DFT results

Sc4Pt2In [P63/mmc] / r2SCAN / distance to the convex hull 79 meV/atom / cohesive energy of the solid 5.19 eV atom⁻¹ / total density of states (TDOS) at EF 0.66 per eV per atom / unrenormalised electronic heat capacity coefficient 10.92 mJ/(mol K²) / crystal density 8.04 g/cm³ / formation enthalpy with spin-orbit coupling -0.918 eV atom⁻¹
La2YAu2 [P4/mbm] / r2SCAN / distance to the convex hull 38 meV/atom / cohesive energy of the solid 4.49 eV atom⁻¹ / total density of states (TDOS) at EF 1.01 per eV per atom / unrenormalised electronic heat capacity coefficient 11.95 mJ/(mol K²) / crystal density 8.95 g/cm³ / formation enthalpy with spin-orbit coupling -0.753 eV atom⁻¹
D022 NbAl3 [I4/mmm], +1% biaxial strain in the (110) plane / PBEsol+DMFT / electronic specific-heat coefficient γ 1.716 mJ/(mol K²)
Zr6BiSb [Pm-3] / r2SCAN / distance to the convex hull 81 meV/atom / cohesive energy of the solid 5.24 eV atom⁻¹ / total density of states (TDOS) at EF 1.35 per eV per atom / unrenormalised electronic heat capacity coefficient 25.52 mJ/(mol K²) / crystal density 8.09 g/cm³ / formation enthalpy with spin-orbit coupling -0.352 eV atom⁻¹
MoCu3 [P3] / PET-MAD, harmonic, at constant volume, on a structure that the potential relaxed and DFT didn't / harmonic phonon heat capacity at 298 K calculated with a machine-learned potential 94.4 J/(mol K)
NbCoRhZn [F-43m] / r2SCAN / distance to the convex hull 25 meV/atom / cohesive energy of the solid 4.88 eV atom⁻¹ / total density of states (TDOS) at EF 0.41 per eV per atom / unrenormalised electronic heat capacity coefficient 3.88 mJ/(mol K²) / crystal density 9.53 g/cm³
Ti2N [P-3m1], using the Hf2N cell parameters / PBEsol+DMFT / electronic specific-heat coefficient γ 8.196 mJ/(mol K²)
Li(O2)4 [R-3m] / r²SCAN+rVV10 / distance to the convex hull 44 meV/atom / cohesive energy of the solid 3.07 eV atom⁻¹ / total density of states (TDOS) at EF 0.03 per eV per atom / unrenormalised electronic heat capacity coefficient 0.54 mJ/(mol K²) / crystal density 2.15 g/cm³
Ba3Mn2O8 [R-3m] / r²SCAN+U / isochoric molar heat capacity at 50 K 74 J/(mol K) / isochoric molar heat capacity at 100 K 148 J/(mol K) / isochoric molar heat capacity at 200 K 221 J/(mol K) / isochoric molar heat capacity at 298 K 257 J/(mol K) / isochoric molar heat capacity at 600 K 302 J/(mol K) / isochoric molar heat capacity at 1000 K 316 J/(mol K)
Cr2Rh9Zn [P4/mmm] / r2SCAN / distance to the convex hull 23 meV/atom / cohesive energy of the solid 4.94 eV atom⁻¹ / total density of states (TDOS) at EF 1.09 per eV per atom / unrenormalised electronic heat capacity coefficient 30.8 mJ/(mol K²) / crystal density 11.17 g/cm³
ZrRu2Ge [Fm-3m] / PET-OMAD-S (machine-learned potential) / frequency of the lowest Γ-point optical mode (negative values denote imaginary frequencies) 173.2 1/cm / directionally averaged linear coefficient of thermal expansion (CTE) at 300 K 7.192 ×10⁻⁶ K⁻¹ / Grüneisen parameter at 300 K 1.789 / Cp at 300 K 94.08 J/(mol K) / standard entropy at 298.15 K 117.52 J/(mol K)
AlCr5Se8 [F-43m] / r2SCAN / isochoric molar heat capacity at 50 K 84 J/(mol K) / isochoric molar heat capacity at 100 K 204 J/(mol K) / isochoric molar heat capacity at 200 K 298 J/(mol K) / isochoric molar heat capacity at 298 K 325 J/(mol K) / isochoric molar heat capacity at 600 K 343 J/(mol K) / isochoric molar heat capacity at 1000 K 347 J/(mol K)
ZrGe2O6 [P-31m] / r2SCAN / frequency of the lowest Γ-point optical mode (negative values denote imaginary frequencies) 195.8 1/cm / directionally averaged linear coefficient of thermal expansion (CTE) at 300 K 4.399 ×10⁻⁶ K⁻¹ / Grüneisen parameter at 300 K 1.095 / Cp at 300 K 160.65 J/(mol K) / standard entropy at 298.15 K 134.28 J/(mol K)
alpha-AlH3 / PBEsol / directionally averaged linear coefficient of thermal expansion (CTE) at 300 K 8.648 ×10⁻⁶ K⁻¹ / α⊥c(300 K) 11.09 ×10⁻⁶ K⁻¹ / linear thermal expansion coefficient parallel to the c axis at 300 K 3.772 ×10⁻⁶ K⁻¹ / Grüneisen parameter at 300 K 0.457 / Cp at 300 K 40.08 J/(mol K) / standard entropy at 298.15 K 30.908 J/(mol K) [lab value: heat capacity 40.2 J/(mol K) (single crystal, 298 K), standard entropy 30 J/(mol K) (hexagonal, 298.15 K)]
Sr2BiVO6 [Cmc2_1] / PBEsol, harmonic / ratio of upper to lower edge frequency of the lowest phonon band gap (PBEsol, 1 if no gap) 1.08 / E_ZPE from PBEsol phonons 58.1 meV/atom / vibrational contribution to the entropy at T = 298 K from DFT-PBEsol 251 J/(mol K)
In5Al7O18 [P-31m] / a learned potential, quasi-harmonic to first order, at constant pressure, without any electrons' part, on a structure that the potential relaxed and DFT didn't / heat capacity at constant pressure at 300 K by a learned potential 528 J/(mol K)
Rh2BiSb [P-6m2] / r2SCAN / distance to the convex hull 21 meV/atom / cohesive energy of the solid 4.27 eV atom⁻¹ / total density of states (TDOS) at EF 0.52 per eV per atom / unrenormalised electronic heat capacity coefficient 4.84 mJ/(mol K²) / crystal density 11.09 g/cm³ / formation enthalpy with spin-orbit coupling -0.305 eV atom⁻¹
Mg4Ag3In2 [C2/m] / r2SCAN / distance to the convex hull 43 meV/atom / cohesive energy of the solid 2.38 eV atom⁻¹ / total density of states (TDOS) at EF 0.29 per eV per atom / unrenormalised electronic heat capacity coefficient 6.21 mJ/(mol K²) / crystal density 6.09 g/cm³
Hf2Rh5Al [Pbam] / r2SCAN / distance to the convex hull 0.0 meV/atom / cohesive energy of the solid 6.45 eV atom⁻¹ / total density of states (TDOS) at EF 0.53 per eV per atom / unrenormalised electronic heat capacity coefficient 10.08 mJ/(mol K²) / crystal density 12.37 g/cm³ / formation enthalpy with spin-orbit coupling -1.010 eV atom⁻¹
NbCo3Ge2 [P4/mmm] / PBEsol+DMFT / electronic specific-heat coefficient γ 21.702 mJ/(mol K²)
Zr3Pd4Sb4 [Pm] / r2SCAN / distance to the convex hull 75 meV/atom / cohesive energy of the solid 4.73 eV atom⁻¹ / total density of states (TDOS) at EF 0.19 per eV per atom / unrenormalised electronic heat capacity coefficient 5.1 mJ/(mol K²) / crystal density 8.52 g/cm³ / formation enthalpy with spin-orbit coupling -0.753 eV atom⁻¹
PdPtTe3 [R-3m] / r²SCAN+rVV10, harmonic / highest frequency in the r²SCAN phonon dispersion 204 1/cm / lattice vibrational entropy (r2SCAN, T = 298 K) 200.0 J/(mol K) / largest imaginary phonon frequency (r2SCAN, given as negative, 0 if none) 0 1/cm / RMS displacement of Te along one axis at 0 K (r2SCAN) 0.0362 Å / Te phonon band center from r2SCAN 121 1/cm / mean force constant of Te (r2SCAN) 123 N/m
V2CrCo [P4/mmm] / PBEsol+DMFT / electronic specific-heat coefficient γ 15.428 mJ/(mol K²)
ZrNiP2 [Pnma] / r2SCAN / distance to the convex hull 84 meV/atom / cohesive energy of the solid 5.25 eV atom⁻¹ / total density of states (TDOS) at EF 0.42 per eV per atom / unrenormalised electronic heat capacity coefficient 3.92 mJ/(mol K²) / crystal density 5.79 g/cm³
SrPd4Cu2Ga [R-3m] / r2SCAN / distance to the convex hull 105 meV/atom / cohesive energy of the solid 4.00 eV atom⁻¹ / total density of states (TDOS) at EF 0.26 per eV per atom / unrenormalised electronic heat capacity coefficient 4.80 mJ/(mol K²) / crystal density 8.59 g/cm³
NaTl2 [I4/mmm] / r2SCAN / distance to the convex hull 0.0 meV/atom / cohesive energy of the solid 1.88 eV atom⁻¹ / total density of states (TDOS) at EF 0.34 per eV per atom / unrenormalised electronic heat capacity coefficient 2.40 mJ/(mol K²) / crystal density 8.55 g/cm³ / formation enthalpy with spin-orbit coupling -0.168 eV atom⁻¹
Mn9Co4Ga11 [Cm] / r2SCAN / distance to the convex hull 98 meV/atom / cohesive energy of the solid 3.44 eV atom⁻¹ / total density of states (TDOS) at EF 0.49 per eV per atom / unrenormalised electronic heat capacity coefficient 27.6 mJ/(mol K²) / crystal density 7.50 g/cm³
Pd2In2Sn [P-3m1] / PBEsol+DMFT / electronic specific-heat coefficient γ 3.005 mJ/(mol K²)
C6H8Cl6Cu2N4 [P-1], biaxially strained by -0.8% in the (001) plane / PBEsol+DMFT (remark: not the ground state) / electronic specific-heat coefficient γ 35.15 mJ/(mol K²)
La2Ni3Rh [R-3m] / r²SCAN, harmonic / edge wavenumber ratio ν_high/ν_low for the first gap in the r2SCAN lattice vibration spectrum (1 in the absence of a gap) 1 / ZPVE (r²SCAN) 23.8 meV/atom / lattice vibrational entropy (r2SCAN, T = 298 K) 238.8 J/(mol K)
SrRhZnGa [R3m] / r2SCAN / distance to the convex hull 61 meV/atom / cohesive energy of the solid 3.41 eV atom⁻¹ / total density of states (TDOS) at EF 0.45 per eV per atom / unrenormalised electronic heat capacity coefficient 4.24 mJ/(mol K²) / crystal density 6.08 g/cm³
Na2SrSn4 [C2/c] / r2SCAN / distance to the convex hull 16 meV/atom / cohesive energy of the solid 2.83 eV atom⁻¹ / total density of states (TDOS) at EF 0.08 per eV per atom / unrenormalised electronic heat capacity coefficient 1.33 mJ/(mol K²) / crystal density 4.76 g/cm³ / formation enthalpy with spin-orbit coupling -0.408 eV atom⁻¹